crystal; symmetry; method; remark; total magnetic moment per formula unit [μB]
cubic Ti7NbN8; #225; r²SCAN; -; 0.00
Ba2Mg6Si3; P-62m; r²SCAN; -; 0.00
tetragonal ScTiCu2; #123; GGA-PBE; -; 0.00
orthorhombic MnFePdNi5; #38; GGA-PBE; another spin order may be lower; 9.76
trigonal Hf3MoAs6; #162; r²SCAN+rVV10; the magnetic order is undecided; 0.00
tetragonal K7Li4Ca4Au4; #139; r²SCAN; -; 0.00
Pd4HgSb12; Im-3; r²SCAN+rVV10; -; 0.00
Mg4Cd4Zn7GeSe16; P-4; HSEsol; -; 0.00